[HSE06] PdAu2Sn2Sb2 in C2/m, monoclinic, (110) surface plane, 11.9 Å slab: average DOS within approximately ±0.2 eV of the Fermi level = 0.295 states/eV per atom